Computed values

formula & space group & method & remark & result \\
\hline
Mo2S2SeTe & P3m1 & rVV10 & - & unit cell volume (6 atoms) 126.1 Å³ \\
Co2Ni4Cu & R-3m & PBEsol & - & unit cell volume (hexagonal axes, Z = 3) 220.5 Å³ \\
cesium sodium yttrium chloride (Cs$_2$NaYCl$_6$) & Fm$\bar{3}$m, no. 225 & r2SCAN+rVV10 & - & unit cell volume (40 atoms) 1201 Å³ \\
lead platinum selenide PbPt$_3$Se$_5$ & P31m, no. 157 & r²SCAN & - & unit cell volume (9 atoms) 197.3 Å³ \\
Ba3Al2P4 & Pnma & r²SCAN & - & unit cell volume 986.8 Å³; number of formula units Z 4 \\
gamma-MoC & P-6m2 & LDA & - & unit cell volume 20.06 Å³; number of atoms in the cell 2 \\
KHClI & Pm, no. 6 & PBEsol & doubtful & unit cell volume 143.7 Å³; number of atoms in the cell 4; volume per atom 35.91 Å³ \\
copper calcium aluminum selenide CuCaAlSe$_3$ & Cm, no. 8 & SevenNet-l3i5 (machine-learned potential) & - & unit cell volume 310.4 Å³; number of atoms in the cell 12 \\
La$_5$Sm$_3$Mg$_2$Cu$_2$ intermetallic & F$\bar{4}$3m, no. 216 & r²SCAN & - & unit cell volume (96 atoms) 2944 Å³; volume per atom 30.67 Å³ \\
Cs$_5$H$_4$Br & C2/m, no. 12 & r²SCAN & - & unit cell volume (20 atoms) 723.9 Å³ \\
SnSiGe$_2$ & P$\bar{4}$m2, no. 115 & PET-OMAD-S (machine-learned potential) & - & unit cell volume (4 atoms) 98.53 Å³ \\
strontium selenide SrSe$_3$ & Pc, no. 7 & PET-MAD-S 1.6 (machine-learned potential) & - & unit cell volume (Z = 2) 232.0 Å³ \\
LiBiGe$_2$O$_6$ & P4/mmm, no. 123 & PET-OMAD-S (machine-learned potential) & - & unit cell volume 105.8 Å³; number of formula units Z 1 \\
Na$_2$S$_4$O$_6$·2H$_2$O & C2, no. 5 & r2SCAN+rVV10 & - & unit cell volume 459.0 Å³; number of atoms in the cell 36 \\
Ta4GaSi & I422 & r²SCAN & - & unit cell volume (12 atoms) 196.7 Å³ \\
LaLuScAg$_3$ intermetallic & I4/mmm, no. 139 & MACE-MPA-0 (machine-learned potential) & - & unit cell volume 562.0 Å³; number of atoms in the cell 24 \\